First-principles data

crystal  space group  case  theory  remark  ΔH_f [eV/atom]  expt.
SiP (silicon monophosphide)  P63/mmc, no. 194  -  r2SCAN+rVV10  -  -0.2  SiP (Cmc21): formation enthalpy = -61.9 kJ/mol (298 K)
Gd2Ti1.75Sn0.25O7  Fd-3m, no. 227  random mixed crystal  r2SCAN meta-GGA  -  -3.5  -
Hf2PdCu  P4/mmm, no. 123  -  WC  -  -0.4  -
KYSeS  C2/m, no. 12  -  vdW-DF2  -  -2.1  -
Ce7Ni2O16  I4/mmm, no. 139  -  r2SCAN+U  -  -3.3  -
Nb2WCr  P4/mmm, no. 123  -  r2SCAN meta-GGA  -  0.1  -
RhGeTe4  P2/m  -  r2SCAN+rVV10  -  -0.2  -
CsCl-type ruthenium monoaluminide  -  -  DFT-LDA  -  -0.6  formation enthalpy = -120 kJ/mol, or -0.64 eV/atom
Cs2NaTl3I6  C2/m, no. 12  -  r2SCAN+rVV10  -  -1.2  -
RbLiCl2  Cmcm, no. 63  -  DFT (PBEsol)  -  -1.9  -
Zr18Al18C29S  P31m  no spin  r2SCAN meta-GGA  -  -0.7  -
K4SiSe4  P42/nmc, no. 137  -  r2SCAN+rVV10  -  -1.3  -
Ga8C  P21/c, no. 14  -  r2SCAN meta-GGA  -  0.1  -
Ta2VSi2  P4/mbm  -  r2SCAN meta-GGA  -  -0.6  -
Bi3ReO8  Ia-3  -  HSE06 hybrid DFT  -  -1.2  -
NiCr2O4 (nickel(II) chromite)  Fd-3m, no. 227  -  LAK  -  -2.2  formation enthalpy = -1375.7 kJ/mol (cubic, 298 K)
B6P2AsSb3  P3m1, no. 156  -  r2SCAN meta-GGA  -  0.1  -
Li2Mg3Ge2Te6  R-3m, no. 166  -  r2SCAN+rVV10  -  -0.7  -
La2Pd4Ge3Sb  P-4m2, no. 115  -  r2SCAN meta-GGA  -  -0.9  -
Ge3TeSSe4  P3m1, no. 156  -  r2SCAN+D3(BJ)  -  -0.1  -
Mg9CdIn2  P-3m1, no. 164  -  DFT-LDA  doubtful: it includes the strain energy of another functional's geometry  -0.1  -
Nb4Ir5Al  P4/mmm  -  r2SCAN meta-GGA  -  -0.7  -
K2BaS2  P-3m1, no. 164  -  HSE06 hybrid DFT  -  -1.6  -
RbTlIn2I2Cl2  P2/m, no. 10  -  DFT-LDA  doubtful: it includes the strain energy of another functional's geometry  -1.0  -
Na3Sr3Sb2Bi  P-62m, no. 189  -  DFT (PBEsol)  -  -0.8  -
TlCr(PO4)2  R-3, no. 148  -  r2SCAN+U  -  -2.0  -
Ca4Bi3  I-43d, no. 220  -  r2SCAN+rVV10  -  -1.0  -
TlBiHgF6  P-31c, no. 163  -  r2SCAN meta-GGA  -  -2.0  -
Y4Si3Ge5  C2, no. 5  -  BEEF-vdW  -  -0.5  -
Ca3Nb3Ir6Al2Zn  F222, no. 22  -  PBEsol+SOC  -  -0.5  -
Sc2SiSe  I41/amd  -  r2SCAN meta-GGA  -  -1.3  -
monoclinic CuO  C2/c  -  vdW-DF3-opt2  -  -0.7  formation enthalpy = -155 kJ/mol (298 K, rounded value given as exercise data)